{"compound": "Sn(100) coating on C40-structured NbSi2(0001)", "method": "r2SCAN+rVV10", "ideal work of separation (W_sep) [J/m^2]": 1.89, "work of adhesion (capped at twice the metal surface energy) [J/m^2]": 1.19, "wetting angle [deg]": 0, "metal–substrate distance [Å]": 2.48}
{"compound": "Cu(110) grown on LaLuO3(111)", "method": "r2SCAN+rVV10", "remark": "this method failed a lab check: work of separation", "separation work [J/m^2]": 1.34}
{"compound": "AlP(110) grown on Y2O3(110)", "method": "r2SCAN+rVV10", "separation work [J/m^2]": 2.09, "shortest nearest-neighbour distance across the interface [Å]": 1.79, "interface dipole barrier [eV]": 3.26}
{"compound": "CuPd(110) coating on Hf-terminated aluminium diboride-structured HfB2(0001)", "method": "r2SCAN+rVV10", "ideal work of separation (W_sep) [J/m^2]": 4.89, "work of adhesion (capped at twice the metal surface energy) [J/m^2]": 3.90, "wetting angle [deg]": 0, "metal–substrate distance [Å]": 2.23}
{"compound": "I4/mcm KN3(001) on Pm-3m BaSnO3(110), fit 2", "method": "r2SCAN+rVV10", "separation work [J/m^2]": 0.868, "shortest nearest-neighbour distance across the interface [Å]": 2.33, "interface dipole barrier [eV]": 1.25}
{"compound": "Fm-3m Au(111) on R-3m Tl2O(0001)", "method": "r2SCAN+rVV10", "remark": "this method failed a lab check: work of separation", "separation work [J/m^2]": 0.947}
{"compound": "Fe3Al2Si4(001) grown on ZrSe3(101)", "method": "r2SCAN+rVV10", "remark": "this method failed a lab check: work of separation", "separation work [J/m^2]": 1.90}
{"compound": "Ti2AlN(0001) grown on Zr3GeO8(101)", "method": "r2SCAN+rVV10", "remark": "this method failed a lab check: work of separation", "separation work [J/m^2]": 3.06}
{"compound": "V8N(100) grown on PbSe(100)", "method": "r2SCAN+rVV10", "remark": "this method failed a lab check: work of separation", "separation work [J/m^2]": 2.82}
{"compound": "Ta4AlC3(0001) grown on HgCdTe2(001) [zincblende (100)]", "method": "r2SCAN+rVV10", "remark": "this method failed a lab check: work of separation", "separation work [J/m^2]": 2.15}
{"compound": "P63/mmc VP(10-10) on P63mc CdS(11-20)", "method": "r2SCAN+rVV10", "remark": "this method failed a lab check: work of separation", "separation work [J/m^2]": 0.759}
{"compound": "Rh(111) on W-ended W2B(001) (CuAl2 structure)", "method": "r2SCAN+rVV10", "remark": "this method failed its lab check", "ideal work of separation (W_sep) [J/m^2]": 6.26, "work of adhesion (capped at twice the metal surface energy) [J/m^2]": 5.34, "wetting angle [deg]": 0}
{"compound": "ScPd3(111) grown on Ir(111)", "method": "r2SCAN+rVV10", "separation work [J/m^2]": 4.60, "shortest nearest-neighbour distance across the interface [Å]": 2.76, "contact potential difference Φ(ScPd3) − Φ(Ir) [eV]": -1.06}
{"compound": "Ni3N(11-21) grown on NbGa3(101)", "method": "r2SCAN+rVV10", "separation work [J/m^2]": 3.65, "shortest nearest-neighbour distance across the interface [Å]": 2.02, "contact potential difference Φ(Ni3N) − Φ(NbGa3) [eV]": 0.55}
{"compound": "Ga(010) coating on rock salt-structured VC(001)", "method": "r2SCAN+rVV10", "ideal work of separation (W_sep) [J/m^2]": 1.46, "work of adhesion (capped at twice the metal surface energy) [J/m^2]": 1.46, "wetting angle [deg]": 84, "metal–substrate distance [Å]": 2.11}
{"compound": "Pm-3m BaNbO3(110) on Im-3m W(110), fit 4", "method": "r2SCAN+rVV10", "separation work [J/m^2]": 2.24, "shortest nearest-neighbour distance across the interface [Å]": 1.97, "contact potential difference Φ(BaNbO3) − Φ(W) [eV]": -1.72}
{"compound": "I4/mmm WSi2(101) on R-3m PdCoO2(0001), fit 2", "method": "r2SCAN+rVV10", "separation work [J/m^2]": 5.09, "shortest nearest-neighbour distance across the interface [Å]": 2.15, "contact potential difference Φ(WSi2) − Φ(PdCoO2) [eV]": 0.675}
{"compound": "Cu2O(110) grown on hexagonal BN(0001)", "method": "r2SCAN+rVV10", "separation work [J/m^2]": 0.649, "shortest nearest-neighbour distance across the interface [Å]": 2.09}
{"compound": "CdCN2(01-12) grown on Ag4SiO4(111)", "method": "r2SCAN+rVV10", "separation work [J/m^2]": 0.787, "shortest nearest-neighbour distance across the interface [Å]": 2.13, "interface dipole barrier [eV]": -0.130}
{"compound": "YF3(010) grown on BaHfN2(001)", "method": "r2SCAN+rVV10", "separation work [J/m^2]": 0.39, "shortest nearest-neighbour distance across the interface [Å]": 2.80, "interface dipole barrier [eV]": 0.27}
{"compound": "GaP(110) grown on YNbO4(010)", "method": "r2SCAN+rVV10", "separation work [J/m^2]": 0.499, "shortest nearest-neighbour distance across the interface [Å]": 2.05, "interface dipole barrier [eV]": 0.793}
{"compound": "Fm-3m TiC(100) on Pm-3n V3Sb(100)", "method": "r2SCAN+rVV10", "separation work [J/m^2]": 2.89, "shortest nearest-neighbour distance across the interface [Å]": 1.92, "contact potential difference Φ(TiC) − Φ(V3Sb) [eV]": 1.11}
{"compound": "ScS(100) grown on NbPd3(001)", "method": "r2SCAN+rVV10", "separation work [J/m^2]": 2.04, "shortest nearest-neighbour distance across the interface [Å]": 2.37, "contact potential difference Φ(ScS) − Φ(NbPd3) [eV]": -2.00}
{"compound": "InTaO4(110) grown on MgTe2O5(001)", "method": "r2SCAN+rVV10", "separation work [J/m^2]": 0.78, "shortest nearest-neighbour distance across the interface [Å]": 2.09, "interface dipole barrier [eV]": 0.95}
{"compound": "Im-3m Na(110) on Cmmm CdUO4(010)", "method": "r2SCAN+rVV10", "remark": "this method failed a lab check: work of separation", "separation work [J/m^2]": 1.31}
{"compound": "monoclinic Al2O3(100) grown on ZnAl2Se4(100)", "method": "r2SCAN+rVV10", "separation work [J/m^2]": 0.18, "shortest nearest-neighbour distance across the interface [Å]": 3.06, "interface dipole barrier [eV]": 0.14}
{"compound": "CaF2(111) grown on CeO2(111)", "method": "r2SCAN+rVV10", "separation work [J/m^2]": 1.42, "shortest nearest-neighbour distance across the interface [Å]": 2.41, "interface dipole barrier [eV]": -0.03}
{"compound": "Pnma Fe3C(010) on P42/mnm GeO2(101)", "method": "r2SCAN+rVV10", "remark": "this method failed a lab check: work of separation", "separation work [J/m^2]": 3.13}
{"compound": "BaB2Se6(001) grown on Ca3AsN(100)", "method": "r2SCAN+rVV10", "separation work [J/m^2]": 0.630, "shortest nearest-neighbour distance across the interface [Å]": 2.88}
{"compound": "Bi2O2Te(101) grown on KBiS2(11-20), lattice match 2", "method": "r2SCAN+rVV10", "separation work [J/m^2]": 0.587, "shortest nearest-neighbour distance across the interface [Å]": 2.52, "interface dipole barrier [eV]": -0.0288}
{"compound": "Hf5Te4(110) grown on BP(110)", "method": "r2SCAN+rVV10", "remark": "this method failed a lab check: work of separation", "separation work [J/m^2]": 1.03}
{"compound": "Tl(0001) on N-ended Ta2N(11−21) (ε-Fe2N structure)", "method": "r2SCAN+rVV10", "ideal work of separation (W_sep) [J/m^2]": 0.980, "work of adhesion (capped at twice the metal surface energy) [J/m^2]": 0.938, "wetting angle [deg]": 0, "metal–substrate distance [Å]": 2.02}